Simulation summary

At the r²SCAN with HSE06 band edges level, a native lithium interstitial (Li(i)) in orthorhombic lithium metagermanate (space group Cmc2_1, #36) (remark: further charges may be stable) shows a number of singly occupied orbitals in the +1 charge state of 0.00 and a number of singly occupied orbitals in the 0 charge state of 1.